Simulation summary

Compound & Symmetry & Theory & Result \\
\hline
γ-silver iodide & - & GFN1-xTB (tight binding) & conventional cell volume 287.7 Å³; number of atoms in the cell 8 \\
Ta3SiTe6 & Pnma, #62 & DFT-r2SCAN & conventional cell volume 1090 Å³; number of atoms in the cell 40 \\
Nb2Os & P-3m1 & DFT-PBEsol & conventional cell volume 96.89 Å³; number of formula units Z 2 \\
Heusler Ru2MnSi & Fm-3m, #225 & DFT-r2SCAN & conventional cell volume (16 atoms) 203.5 Å³; volume per atom 12.72 Å³ \\
AuInTe2 & P21, #4 & DFT-PBEsol & conventional cell volume (8 atoms) 227.8 Å³ \\
Sr2CdSi & Amm2, #38 & r2SCAN-L & conventional cell volume 253.1 Å³; number of formula units Z 2 \\
CaCu2Si2 & I4/mmm, #139 & DFT-r2SCAN & conventional cell volume (Z = 2) 160.6 Å³; volume per atom 16.06 Å³ \\
MnCrOF2 & P21, #4 & r2SCAN+U & conventional cell volume (40 atoms) 488.8 Å³; volume per atom 12.22 Å³ \\
ThCr2Si2-type SrRh2As2 & - & DFT-r2SCAN & conventional cell volume 199.2 Å³; number of formula units Z 2; volume per atom 19.92 Å³ \\
K4AuHI2 & P2/m, #10 & r2SCAN+rVV10 & conventional cell volume (Z = 1) 292.8 Å³ \\
As2Te5 & Fdd2 & PET-MAD-S 1.6 (machine-learned potential) & conventional cell volume 2393 Å³; number of atoms in the cell 56; volume per atom 42.73 Å³ \\
GdSbTe3 & R3m, #160 & DFT-r2SCAN & conventional cell volume (hexagonal axes) 523.4 Å³; number of formula units Z 3 \\
Ag2Cu2Al & I4mm, #107 & SevenNet-0 (machine-learned potential) & conventional cell volume 149.9 Å³; number of formula units Z 2 \\
K2NiF4-type Rb2MgF4 & - & DFT-r2SCAN & conventional cell volume (14 atoms) 226.5 Å³ \\
ZrPtGe & F-43m & MACE-MPA-0 (machine-learned potential) & conventional cell volume 237.8 Å³; number of formula units Z 4 \\
AlTaO4 (aluminum tantalate) & Cmc21, #36 & DFT-PBE & conventional cell volume (24 atoms) 293.9 Å³ \\